Simulation summary

With vdW-DF2, we obtain for monoclinic AsSeI in P21/c a cell volume V of 434.9 Å³ and a number of atoms in the cell of 12. With r²SCAN+rVV10, we obtain for tetragonal PbAl2S4 in I4 a conventional cell volume of 321.2 Å³ and a number of atoms in the cell of 14.